DFT results

Compound & Space group & System & Theory & Remark & Result & lab value \\
\hline
LaNiAl & C2/m & - & MACE-MPA-0 (machine-learned potential) & - & volume 21.1 Å^3/atom & - \\
V$_6$C$_5$ & #151 & at 600 K & r2SCAN & metallic, and in good metals electrons carry most of the heat; by PBEsol, their part is 13 W/(m K) at 300 K; the lattice part leaves out scattering by electrons, so may be too high & κ$_{lat}$ (a axis) 21 W m-1 K-1; phonon thermal conductivity along b 21 W m-1 K-1; phonon thermal conductivity parallel to c 19 W m-1 K-1 & - \\
NaYb2F7 & Cmm2 & - & r2SCAN & - & volume 16.9 Å^3/atom & - \\
Sr$_5$In$_3$ & #140 & - & r2SCAN & - & magnetic moment 0.04 Bohr magnetons per atom & - \\
Ba2Cr4GeSe10 & P-1 & - & r²SCAN+rVV10 & - & energy separation to the next valence band of the same spin 0.02 eV & - \\
B32 LiGa & - & - & r2SCAN & - & critical temperature for superconductivity with Coulomb parameter μ* = 0.10 0.00 K; critical temperature for superconductivity with Coulomb parameter μ* = 0.16 0.00 K & - \\
Cd4ZnS5 & R3m & Cd on Zn's site, in the growth that favours it most & r²SCAN with HSE06 band edges & Its formation energy is below zero at every Fermi level, so either the crystal takes up this defect in bulk, or a competing phase that would limit it isn't listed & defect formation energy at mid-gap -0.29 eV & - \\
rock-salt ScSe & #225 & at 300 K & r2SCAN & metallic, and in good metals electrons carry most of the heat; the lattice part leaves out scattering by electrons, so may be too high & electron thermal conductivity k$_e$ at 300 K (WF law) 11 W m-1 K-1; κ$_{lat}$ 11 W m-1 K-1; lattice contribution to thermal conductivity in the isotopically pure limit 11 W m-1 K-1; lattice thermal conductivity at a grain size of 100 nm 8.4 W m-1 K-1; lattice thermal diffusivity α$_L$ 5.8 mm²/s; volumetric heat capacity at constant volume 1.93 MJ/(m³ K); heat-capacity-weighted anharmonic linewidth (% of frequency) 2.7 & - \\
MgY$_2$Ag & #225 & - & OFR2 & - & volume 24.9 Å^3/atom & - \\
P-4m2 AlGaAs2(100) [zincblende (110)] on P-4m2 AlInAs2(100) [zincblende (110)] & - & - & r²SCAN+rVV10 & not checked against measurements & valence band discontinuity ΔE$_v$ (positive if higher in the film) -0.14 eV; conduction band discontinuity ΔE$_c$ (positive if higher in the film) 0.10 eV & - \\
TiSi & #63 & - & PBEsol & - & wavenumber of the lowest-lying optical phonon at the Brillouin zone centre (negative if imaginary) 189.6 cm⁻¹ & - \\
Ti(0001) [P6$_3$/mmc] grown on MgO(100) [Fm$\bar{3}$m], coincidence cell 2 & - & - & r²SCAN+rVV10 & - & shortest distance across the interface 2.12 Å; dipole potential step across the interface 3.24 eV & - \\
RbSrPO$_4$ & #62 & free holes & HSE06 with spin–orbit coupling & - & peak thermoelectric power factor per relaxation time at 300 K 7.7 ×10¹⁰ W/(m K² s); peak thermoelectric power factor per relaxation time at 600 K 15 ×10¹⁰ W/(m K² s) & - \\
ScB$_2$(0001) [P6/mmm] grown on InP(111)B [F$\bar{4}$3m] & - & - & r²SCAN+rVV10 & - & shortest distance across the interface 2.54 Å; dipole potential step across the interface -1.31 eV & - \\
IrC & P63/mmc & on the lattice of IrB & MACE-MPA-0 (machine-learned potential) & - & wavenumber of the lowest-lying optical phonon at the Brillouin zone centre (negative if imaginary) -802.0 cm⁻¹ & - \\
hcp Tc & #194 & - & OFR2 & - & cell parameter a 2.728 Å; unit-cell parameter c 4.368 Å & a = 2.743, c = 4.4 Å (hexagonal) \\
Cs$_4$SnS$_4$ & #137 & - & HSE06 & - & calculated E$_g$^dir 3.51 eV; calculated E$_g$^SOC 3.47 eV; calculated smallest direct gap including spin–orbit coupling (SOC) 3.47 eV & - \\
amorphous As44In18S38 & - & - & r²SCAN with HSE06's shift & a learned potential made the glass; this method failed a lab check: Tauc gap, between like materials & calculated Tauc gap 1.307 eV & - \\
Fe$_5$Ga$_3$Ge$_2$ & #63 & - & r²SCAN+DMFT at 600 K with a fixed double counting & - & DMFT-calculated visible light transmission (VLT) through a 10 nm metal layer 25 %; paramagnetic gap from the DMFT optics calculation 0.0 eV; ratio of DMFT to DFT optical spectral weight up to 0.5 eV 89 %; α$_{DMFT}$(λ = 5000 nm) 26.1 per μm; DMFT-calculated reflectivity R at λ = 5000 nm 83 %; solar absorptance α$_s$ of a planar surface (DMFT) 46.6 % & - \\
NiRuPt2 & Pmmm & - & r2SCAN & - & incompressibility 240 GPa & - \\
Mn$_2$NiCuSb$_2$ & #160 & - & r2SCAN & - & imaginary dielectric function ε$_2$ (interband only) at 0.5 eV 24; imaginary dielectric function ε$_2$ (interband only) at 0.75 eV 11; imaginary dielectric function ε$_2$ (interband only) at 1 eV 5.0; imaginary dielectric function ε$_2$ (interband only) at 1.25 eV 7.7; imaginary dielectric function ε$_2$ (interband only) at 1.5 eV 8.5; imaginary dielectric function ε$_2$ (interband only) at 2 eV 10 & - \\
W$_3$Si$_4$ & #139 & - & r2SCAN & - & volume 13.7 Å^3/atom & - \\
SnPbSeTe & #31 & - & HSE06 & - & calculated smallest valence-to-conduction band gap at the same k-point 0.968 eV & - \\
BiCrTiO$_6$ & #102 & - & r²SCAN+U & - & rms thermal displacement of O atoms parallel to c at 298 K 0.066 Å; root mean square atomic displacement (O, ⊥ c, 298 K) 0.080 Å & - \\